First-principles data

compound; symmetry; case; functional; remark; result
tetragonal Ba2OTe(001)/triclinic HfZrO4(001) [baddeleyite (001)] interface; -; -; r²SCAN+rVV10; -; "work of separation 0.862 J/m²; shortest distance across 2.71 Å; interface dipole -1.26 eV"
Fe2NiRuP2; Pmc21; -; r²SCAN; -; "electrons per atom (filled shells, Fe 3d) 6.9; band centre from the Fermi level (filled shells, Fe 3d) -2.60 eV; electrons per atom (filled shells, Ni 3d) 8.8; band centre from the Fermi level (filled shells, Ni 3d) -2.86 eV; electrons per atom (filled shells, Ru 4d) 7.4; band centre from the Fermi level (filled shells, Ru 4d) -2.98 eV"
Ag4Sr; I4/mmm; -; r²SCAN; -; "elastic constant (C11) 62.7 GPa; elastic constant (C12) 47.8 GPa; elastic constant (C13) 58.2 GPa; elastic constant (C33) 87.4 GPa; elastic constant (C44) 16.1 GPa; elastic constant (C66) 17.4 GPa"
Ta3W; Pm-3n; -; r²SCAN; -; bulk modulus 228 GPa
GaLiPtRh; F-43m; -; r²SCAN; -; "plasma frequency 6.46 eV; rms Fermi velocity 8.83 ×10⁵ m/s; resistivity times mean free path 10.8 ×10⁻¹⁶ Ω m²"
As3Ba3OTa; Pnma; -; r²SCAN+rVV10; -; "rms displacement at 298 K (Ba, a) 0.107 Å; rms displacement at 298 K (Ba, b) 0.113 Å; rms displacement at 298 K (Ba, c) 0.112 Å; rms displacement at 298 K (Ta, a) 0.084 Å; rms displacement at 298 K (Ta, b) 0.095 Å; rms displacement at 298 K (Ta, c) 0.090 Å"
K2C2O4·H2O; C2/c; p-type conduction; r²SCAN + SOC; The holes are so heavy that they may hop rather than move in bands, which the calculation assumes; "Seebeck coefficient at 300 K (doping 1e+18 per cm³) 768 μV/K; Seebeck coefficient at 300 K (doping 1e+19 per cm³) 570 μV/K; Seebeck coefficient at 300 K (doping 1e+20 per cm³) 372 μV/K; Seebeck coefficient at 300 K (doping 1e+21 per cm³) 179 μV/K"
Y2Rh5AlB2; P4/mbm; -; r²SCAN; -; "absorption of a small sphere in water (400 to 700 nm) 14 μm²/μm³; absorption of a small sphere in water (700 to 1350 nm) 6.4 μm²/μm³"
Al3Ga2O8; C2/m; -; r²SCAN; -; volume 10 Å³/atom
Ag2Ca3Sn3; Cmcm; -; r²SCAN; -; "elastic constant (C44) 32.4 GPa; elastic constant (C55) 31.5 GPa; elastic constant (C66) 28.6 GPa"
Cl2Mn3O8Sr4; I4/mmm; -; r²SCAN+U and HSE06; -; static permittivity 18
AuFe2Ta3; P4/mmm; on the lattice of Zr3Fe2Au; r²SCAN; -; "density of states within about 0.2 eV of the Fermi level 0.750 states/eV per atom; spin polarisation near the Fermi level 19.10 %; largest spin moment on one atom 1.856 μB"